- InGeTe2 (#166): r2SCAN unit cell volume (hexagonal axes, 12 atoms) 340.1 Å³
- zinc blende BeS (#216): r2SCAN+D3(BJ)-ATM volume of the unit cell (8 atoms) 114.1 Å³
- intermetallic NbAg2 (#191): HSE06 unit cell volume (3 atoms) 51.42 Å³
- Sr2H3I (#164): r2SCAN unit-cell volume (Z = 1) 119.2 Å³